{"formula": "LaCu3Ni4O12", "sg": "Im-3, #204", "xc": "r2SCAN+U", "bulk modulus B [GPa]": 198}
{"formula": "anti-Th3P4-type La4Bi3", "case": "(100) surface plane, terminated by 2 La, with 2 Bi beneath", "xc": "r2SCAN+rVV10", "work function Φ [eV]": 2.9}